DFT results

compound  space group  method  remark  result
Ca<sub>3</sub>AgGa<sub>2</sub>  P4/mmm  DFT (LDA)  -  volume of the conventional unit cell (6 atoms) 134.9 Å³
MnVO<sub>3</sub>  R-3  r2SCAN+rVV10  -  unit cell volume (hexagonal axes, 30 atoms) 308.1 Å³; volume per atom 10.27 Å³
YbRu<sub>2</sub>Si<sub>2</sub>  I4/mmm  DFT-PBEsol  -  conventional cell volume (Z = 2) 162.4 Å³; volume per atom 16.24 Å³
B20 NiSi  P213  DFT-PBE  -  conventional cell volume 92.52 Å³; number of formula units Z 4
AgCu<sub>2</sub>PO<sub>4</sub>  P2/c  r2SCAN+rVV10  -  cell volume V (16 atoms) 203.2 Å³; volume per atom 12.70 Å³
NbPtSe<sub>2</sub>Te<sub>2</sub>  P-3m1  r2SCAN+rVV10  -  cell volume (6 atoms) 146.8 Å³
cubic Laves phase HoRh<sub>2</sub>  -  PBE+D3  -  unit-cell volume (Z = 8) 411.8 Å³
SrSc2O2  P4/nmm  DFT-r2SCAN  -  unit cell volume 812.8 Å³; number of atoms in the cell 40
LiSc<sub>2</sub>O<sub>2</sub>N  P-3m1  r2SCAN+rVV10  -  volume of the conventional unit cell 62.88 Å³; number of formula units Z 1
SnPb<sub>2</sub>CGe<sub>2</sub>  I-4m2  optB88-vdW  -  unit-cell volume 326.9 Å³; number of atoms in the cell 12
C<sub>2</sub>Ge<sub>3</sub>Si<sub>3</sub>  Cm  DFT-PBEsol  -  cell volume V 250.7 Å³; number of atoms in the cell 16
TlBi7O8Cl8  P4mm  HSE06+D3  -  unit cell volume 431.8 Å³; number of atoms in the cell 24; volume per atom 17.99 Å³
LiAgGa<sub>2</sub>  Fm-3m  DFT-r2SCAN  -  volume of the unit cell (16 atoms) 257.1 Å³
Sc6C  P-31m  HISS  -  unit-cell volume (Z = 1) 158.1 Å³
Ba<sub>3</sub>PbO<sub>5</sub>  P-43m  DFT-PBEsol  -  cell volume 187.1 Å³; number of atoms in the cell 9
Ta3SbO10  P4mm  DFT-PBE  -  conventional cell volume 267.3 Å³; number of formula units Z 1
NaMgSbI<sub>6</sub>  P312  SevenNet-l3i5+D3(BJ) (machine-learned potential)  -  unit cell volume (Z = 1) 335.9 Å³
MgTiF6  C2/m  DFT-PBEsol  -  unit cell volume 228.4 Å³; number of formula units Z 2; volume per atom 14.27 Å³
Li<sub>2</sub>Ho<sub>3</sub>F<sub>11</sub>  P1  DFT-r2SCAN  -  unit cell volume 205.9 Å³; number of formula units Z 1; volume per atom 12.87 Å³
BaMoH6  R-3m  DFT-r2SCAN  doubtful: it relaxed to a cell whose proportions differ from the given one's by over 8%  volume of the unit cell (hexagonal axes) 281.6 Å³; number of formula units Z 3; volume per atom 11.73 Å³
orthorhombic LaTiO<sub>3</sub>  -  DFT-r2SCAN  -  volume of the conventional unit cell 248.8 Å³; number of formula units Z 4; volume per atom 12.44 Å³
Y<sub>6</sub>Cu<sub>2</sub>N  P2<sub>1</sub>/c  DFT-r2SCAN  -  conventional cell volume 427.5 Å³; number of atoms in the cell 18
Ni7Ag  Fm-3m  DFT-HSE06  doubtful  unit cell volume 391.5 Å³; number of formula units Z 4; volume per atom 12.23 Å³
Ba2FeNbO6  I4/mmm  WC  -  volume of the unit cell (20 atoms) 265.0 Å³